Computed values

r²SCAN+rVV10 predicts that trigonal ZrSeS (#156) has a layer strain when freed of 0.0 %, a layer spacing in the crystal of 6.03 Å and a shortest contact between layers of 3.71 Å.